{"compound": "SrZrN2", "space_group": "R-3m", "method": "PBEsol", "unit-cell volume (hexagonal axes, Z = 3) [Å³]": 171.4}
{"compound": "InMgBr3", "space_group": "Pm-3m", "method": "r²SCAN+rVV10", "unit-cell volume (5 atoms) [Å³]": 144.1}
{"compound": "ZrTiSe2Te2", "space_group": "P2/m", "method": "LDA", "unit-cell volume [Å³]": 148.1, "number of atoms in the cell": 6, "volume per atom [Å³]": 24.69}
{"compound": "Ag3GeS4", "space_group": "I-42m", "method": "r²SCAN+SOC", "unit-cell volume [Å³]": 357.6, "number of formula units Z": 2}
{"compound": "Sr2TeF2", "space_group": "I4/mmm", "method": "r2SCAN", "unit-cell volume (Z = 2) [Å³]": 228.2}
{"compound": "stannous oxide (SnO)", "space_group": "Cmce", "method": "HSE06+D3", "unit-cell volume [Å³]": 268.0, "number of atoms in the cell": 16}
{"compound": "Sn4Au", "space_group": "I4_1/a", "method": "PBEsol", "unit-cell volume [Å³]": 504.8, "number of atoms in the cell": 20, "volume per atom [Å³]": 25.24}
{"compound": "BeLiSb", "space_group": "P4/nmm", "method": "PBEsol", "unit-cell volume [Å³]": 105.5, "number of formula units Z": 2}